DFT results

Li1 O6 Sb1 Te1 in P312 | r2SCAN, of the electrons alone | refractive index n: 1.836 | refractive index anisotropy (Δn): 0.257
ThSiO4 in P21/c | r2SCAN, of the electrons alone, at long wavelengths | refractive index n: 1.947 | refractive index anisotropy (Δn): 0.017; vs experiment: refractive index = 1.9 (huttonite (monazite type), single crystal, at 589 nm, mean index, natural mineral)
In1 O4 V1 in I4_1/a | r2SCAN, of the electrons alone, at long wavelengths | refractive index n: 2.306 | refractive index anisotropy (Δn): 0.144
Cs1 O2 Y1 in P6_3/mmc | r2SCAN, of the electrons alone, at long wavelengths | refractive index n: 1.950 | refractive index anisotropy (Δn): 0.043
Mo1 O8 V2 in Pmn2_1 | r2SCAN, of the electrons alone, at long wavelengths | refractive index n: 2.302 | refractive index anisotropy (Δn): 0.592
RbBa2Nb3O10 in P4/mmm | r2SCAN, of the electrons alone, at long wavelengths | refractive index n: 2.077 | refractive index anisotropy (Δn): 0.198
BiPaO4 in Pnna | r2SCAN, of the electrons alone, at long wavelengths | refractive index n: 2.175 | refractive index anisotropy (Δn): 0.095
K2 Nb1 O6 Sb1 in R-3m | r2SCAN, of the electrons alone, at long wavelengths | refractive index n: 2.164 | refractive index anisotropy (Δn): 0.030